DFT results

## RbB2F7 (P21)
r2SCAN+rVV10 results
crystal density: 2.87 g/cc
energy above the convex hull of competing phases: 3 meV atom⁻¹
E_coh: 5.14 eV atom⁻¹

## BeZrB (P-6m2, #187)
DFT (r2SCAN) results
crystal density: 5.23 g/cc
energy above the convex hull of competing phases: 5 meV atom⁻¹
E_coh: 5.86 eV atom⁻¹
D(EF): 0.35 per eV per atom

## MoCoP (P4/nmm)
DFT (r2SCAN) results
crystal density: 8.47 g/cc
energy above the convex hull of competing phases: 83 meV atom⁻¹
E_coh: 5.06 eV atom⁻¹
D(EF): 0.53 per eV per atom

## Heusler Zn2AuAg
DFT (r2SCAN) results
crystal density: 11.66 g/cc
energy above the convex hull of competing phases: -10 meV atom⁻¹
E_coh: 2.47 eV atom⁻¹
D(EF): 0.23 per eV per atom